Calculated properties

manganese(III) phosphate (MnPO<sub>4</sub>) (C2/c) by r2SCAN+SOC → anisotropy constant K 1.36 MJ/m³, magnetic anisotropy energy (MAE) 0.56 meV per magnetic atom, anisotropy field B<sub>a</sub> 4.9 T, magnetic hardness parameter κ 1.86, upper bound on (BH)_max 99 kJ/m³, spin part of the magnetisation 0.70 T
NiPt2 (P21/c) by r2SCAN+SOC → anisotropy constant K 5.61 MJ/m³, magnetic anisotropy energy (MAE) 1.5 meV per magnetic atom, anisotropy field B<sub>a</sub> 32 T, magnetic hardness parameter κ 5.94, upper bound on (BH)_max 40 kJ/m³, spin part of the magnetisation 0.45 T
Co1 Fe3 P2 (Pmc2<sub>1</sub>) by r2SCAN+SOC → anisotropy constant K 0.87 MJ/m³, magnetic anisotropy energy (MAE) 0.12 meV per magnetic atom, anisotropy field B<sub>a</sub> 2.4 T, magnetic hardness parameter κ 1.16, upper bound on (BH)_max 162 kJ/m³, spin part of the magnetisation 0.90 T
Mn5 Sb4 (P-6m2) by r2SCAN+SOC → anisotropy constant K 1.55 MJ/m³, magnetic anisotropy energy (MAE) 0.36 meV per magnetic atom, anisotropy field B<sub>a</sub> 3.4 T, magnetic hardness parameter κ 1.23, upper bound on (BH)_max 258 kJ/m³, spin part of the magnetisation 1.14 T
Ti2V2Ru (I4/mmm) by r2SCAN+SOC → anisotropy constant K 0.070 MJ/m³, magnetic anisotropy energy (MAE) 0.016 meV per magnetic atom
Mg1 Ru6 V5 (Immm) by r2SCAN+SOC → anisotropy constant K 0.022 MJ/m³, magnetic anisotropy energy (MAE) 0.0044 meV per magnetic atom, spin part of the magnetisation 0.15 T
As2 Co1 Sr1 (Cmcm) by r2SCAN+SOC → anisotropy constant K 0.21 MJ/m³
RbAgMnSe2 (Cmme) by r2SCAN+SOC → anisotropy constant K 0.18 MJ/m³, magnetic anisotropy energy (MAE) 0.15 meV per magnetic atom
MnFe3B4 (Pmm2) by r2SCAN+SOC → anisotropy constant K 0.38 MJ/m³, magnetic anisotropy energy (MAE) 0.039 meV per magnetic atom, anisotropy field B<sub>a</sub> 0.65 T, magnetic hardness parameter κ 0.47, upper bound on (BH)_max 427 kJ/m³, spin part of the magnetisation 1.48 T
Mn1 Na1 O7 P2 (P2<sub>1</sub>) by r2SCAN+SOC → anisotropy constant K 0.26 MJ/m³, magnetic anisotropy energy (MAE) 0.22 meV per magnetic atom, anisotropy field B<sub>a</sub> 1.9 T, magnetic hardness parameter κ 1.63, upper bound on (BH)_max 25 kJ/m³, spin part of the magnetisation 0.35 T
Fe1 Ru2 Si1 (P4/mmm) by r2SCAN+SOC → anisotropy constant K 1.73 MJ/m³, magnetic anisotropy energy (MAE) 0.54 meV per magnetic atom
BaCaNi3 (P3m1) by r2SCAN+SOC → anisotropy constant K 0.048 MJ/m³, magnetic anisotropy energy (MAE) 0.018 meV per magnetic atom
Ni4 Sn1 (Imma) by r2SCAN+SOC → anisotropy constant K 0.15 MJ/m³, magnetic anisotropy energy (MAE) 0.014 meV per magnetic atom, anisotropy field B<sub>a</sub> 1.3 T, magnetic hardness parameter κ 1.51, spin part of the magnetisation 0.28 T
Mn3 Rh4 Sn1 (I4/mmm) by r2SCAN+SOC → anisotropy constant K -0.15 MJ/m³, magnetic anisotropy energy (MAE) -0.036 meV per magnetic atom, spin part of the magnetisation 1.36 T
C1 Fe2 Ga2 Sc2 (C2/m) by r2SCAN+SOC → anisotropy constant K 0.67 MJ/m³, magnetic anisotropy energy (MAE) 0.22 meV per magnetic atom
Ni2 Rh5 V1 (Fmm2) by r2SCAN+SOC → anisotropy constant K 0.38 MJ/m³, magnetic anisotropy energy (MAE) 0.049 meV per magnetic atom, anisotropy field B<sub>a</sub> 2.8 T, magnetic hardness parameter κ 2.00, upper bound on (BH)_max 24 kJ/m³, spin part of the magnetisation 0.34 T